Simulation summary

crystal, space group, method, mean atoms-in-molecules (AIM) charge on Ba [e], mean atoms-in-molecules (AIM) charge on Pd [e], mean atoms-in-molecules (AIM) charge on Zn [e], mean atoms-in-molecules (AIM) charge on Ga [e]
tetragonal BaPdZnGa2, #119, r²SCAN, 1.26, -0.76, -0.16, -0.17